Calculated properties

At the WC level, Co2PtNi4 (space group Imm2) (remark: another spin order may be lower) shows a total magnetic moment of 6.38 μB per formula unit.
According to r2SCAN+rVV10, theta-aluminium oxide has a total magnetic moment of 0.00 μB per formula unit.
At the PBE0 level, Sr3Sm2Zr4F28 (space group I-42m) (remark: 4f moments left out) shows a total magnetic moment of 0.00 μB per formula unit.
According to r2SCAN, CaO2 (calcium dioxide) (space group I4/mmm) has a total magnetic moment of 0.00 μB per formula unit.